InNi2SeS2 [Cc] by r2SCAN => total magnetic moment 0.00 μB per formula unit
Ti2ZrMoTe8 [P2/m] by HISS (remark: not the ground state) => magnetic moment 2.76 μB per formula unit
AlBe2Si2O7F [P312] by r2SCAN => magnetic moment 0.00 μB/formula unit
PtCa4O6 [R-3c] by r2SCAN => total spin moment 0.00 μB/formula unit
Co3NiPt5 [C2] by r2SCAN => net moment 8.65 μB/formula unit
MnRhSb [F-43m] by r2SCAN => total spin moment 3.69 μB/formula unit
WCoYO6 [Pna21] by r²SCAN+rVV10 => magnetic moment 0.00 μB per formula unit
MnCd3Te4 [Pmm2] by r2SCAN => magnetic moment 0.00 μB/formula unit
AlCo2La [R-3m] by r2SCAN (remark: other calculations of this phase find no net moment) => net magnetic moment per formula unit 3.12 μB
Co2PdCuO [P4/mmm] by LDA+U (remark: another spin order may be lower) => total magnetic moment per formula unit 3.17 μB
Ir2P (diiridium phosphide) [Fm-3m] by r2SCAN => net magnetic moment per formula unit 0.00 μB
FeAuF6 [P-1] by r²SCAN+U => total magnetic moment per formula unit 0.00 μB
Ga2Sr3N4 [C2/c] by r2SCAN => total spin moment 0.00 μB per formula unit
Ca2HgSn [Fm-3m] by r²SCAN+rVV10 => total spin moment 0.00 μB/formula unit
W4ScN6 [P-31m] by r2SCAN => net moment per formula unit 0.00 μB
In3AuCo2Ni4 [Pm] by r2SCAN (remark: another spin order may be lower) => net magnetic moment 4.76 μB per formula unit
Ni4Pd3 [Immm] by r2SCAN (remark: another spin order may be lower) => total spin moment per formula unit 4.22 μB
SnZrO4 [Pc] by r2SCAN => total magnetic moment 0.00 μB/formula unit
Pt4Li3Ge [I4/mmm] by r2SCAN => net moment per formula unit 0.00 μB
AuFeK2F6 [I4/mmm] by r²SCAN+U => total magnetic moment 0.00 μB per formula unit
Zn3Li [Cmcm] by r2SCAN => magnetic moment per formula unit 0.00 μB
In2Mn2O7 [Fd-3m] by r2SCAN => net magnetic moment per formula unit 6.00 μB
Ni4GeSi [P-62m] by r2SCAN => net magnetic moment 0.00 μB/formula unit
AuGe2O6B [Pnna] by r2SCAN => net moment per formula unit 0.00 μB